At the r²SCAN level, the Sc-Cu-Au-Sn compound Sc2CuAuSn2 (Pm) shows an energy above hull of 11 meV/atom, a cohesive energy of 4.37 eV/atom, a states at Fermi level of 0.10 per eV per atom, an unenhanced Sommerfeld coefficient of 1.38 mJ/(mol K²), a density of 7.66 g/cm³ and a formation energy with spin-orbit coupling of -0.735 eV/atom.
Experiment gives Li3MnN2 (cubic, CaF2-type superstructure) a density of 3.07 g/cm³ (X-ray diffraction). At the r²SCAN level, lithium manganese nitride (Li3MnN2) (Cmcm) shows an energy above hull of 87 meV/atom, a cohesive energy of 3.48 eV/atom, a states at Fermi level of 0.23 per eV per atom, an unenhanced Sommerfeld coefficient of 3.24 mJ/(mol K²) and a density of 2.70 g/cm³.
According to r²SCAN, Fe4IrGa (P4/mmm) has an energy above hull of 79 meV/atom, a cohesive energy of 4.88 eV/atom, a states at Fermi level of 0.46 per eV per atom, an unenhanced Sommerfeld coefficient of 6.48 mJ/(mol K²), a density of 10.67 g/cm³ and a formation energy with spin-orbit coupling of -0.113 eV/atom.
According to r²SCAN, the Sc-Al compound Sc5Al3 (P4/mmm) has an energy above hull of 48 meV/atom, a cohesive energy of 4.22 eV/atom, a states at Fermi level of 0.73 per eV per atom, an unenhanced Sommerfeld coefficient of 13.76 mJ/(mol K²) and a density of 3.06 g/cm³.
At the r²SCAN level, MnRh4ZnGa2 (P4/mmm) shows an energy above hull of 0.0 meV/atom, a cohesive energy of 4.70 eV/atom, a states at Fermi level of 0.38 per eV per atom, an unenhanced Sommerfeld coefficient of 7.20 mJ/(mol K²) and a density of 10.33 g/cm³.
At the r²SCAN level, FePt6Cu5 (Immm) shows an energy above hull of 9 meV/atom, a cohesive energy of 5.07 eV/atom, a states at Fermi level of 0.44 per eV per atom, an unenhanced Sommerfeld coefficient of 12.6 mJ/(mol K²), a density of 15.77 g/cm³ and a formation energy with spin-orbit coupling of -0.206 eV/atom.
According to r²SCAN+rVV10, the Sr-Ca-Cu compound SrCa2Cu2 (Cmc2_1) has an energy above hull of 22 meV/atom, a cohesive energy of 2.97 eV/atom, a states at Fermi level of 0.62 per eV per atom, an unenhanced Sommerfeld coefficient of 7.35 mJ/(mol K²) and a density of 3.35 g/cm³.
According to r²SCAN, TiNb4In (Cmmm) has an energy above hull of 1 meV/atom, a cohesive energy of 5.56 eV/atom, a states at Fermi level of 0.74 per eV per atom, an unenhanced Sommerfeld coefficient of 10.50 mJ/(mol K²) and a density of 8.11 g/cm³.